Ba5SrCa5 [P-6m2] by DFT-r2SCAN -> largest sphere-integrated spin magnetic moment 0.19 μ_B
RbVBr3 [P63/mmc] by r2SCAN+U+rVV10 -> largest sphere-integrated spin magnetic moment 2.53 μ_B, energy of the lowest competing magnetic order relative to the lowest altermagnetic order -0.9 meV per magnetic atom [measured: ordered moment 1.53 μB (for V, neutron diffraction)]
TiCrAgS4 [P2/m, no. 10] by DFT-r2SCAN -> largest sphere-integrated spin magnetic moment 2.69 μ_B
Al3CoMn2 [P4/mmm, no. 123] by DFT-r2SCAN -> largest sphere-integrated spin magnetic moment 3.11 μ_B